monoclinic zirconia by SevenNet-l3i5+D3(BJ) (machine-learned potential) => unit cell volume (12 atoms) 143.5 Å³
monoclinic AuSbO2 (space group P2_1/m) by r²SCAN => unit cell volume (8 atoms) 130.5 Å³, volume per atom 16.32 Å³